Task: estimate the r2SCAN result for Ruddlesden-Popper Ca$_{4}$Ti$_{3}$O$_{10}$.
Answer: single-crystal elastic constant C11 269 GPa, single-crystal elastic constant C12 106 GPa, single-crystal elastic constant C13 123 GPa, single-crystal elastic constant C22 250 GPa, single-crystal elastic constant C23 116 GPa and single-crystal elastic constant C33 285 GPa

Q: What does r2SCAN give for monoclinic Zr$_{2}$VN$_{2}$ (space group C2/m, #12)?
A: The single-crystal elastic constant C11 is 418 GPa, the single-crystal elastic constant C12 is 86.9 GPa, the single-crystal elastic constant C13 is 132 GPa, the single-crystal elastic constant C22 is 449 GPa, the single-crystal elastic constant C23 is 109 GPa and the single-crystal elastic constant C33 is 410 GPa.